r²SCAN run on lanthanum lead selenide La₅Pb₃Se in P6₃/mcm, No. 193 finished: EFG tensor eigenvalue Vzz for Pb = 22.7 ×10²¹ V/m², asymmetry parameter η of the Pb EFG tensor = 0.06, EFG tensor eigenvalue Vzz for Se = -2.42 ×10²¹ V/m², asymmetry parameter η of the Se EFG tensor = 0.00